First-principles data

Calculations on tetragonal GeP with LDA (remark: doubtful: it includes the strain energy of another functional's geometry) yield an energy per atom referenced to the P$\bar{3}$m1 structure of -2.82 meV atom⁻¹.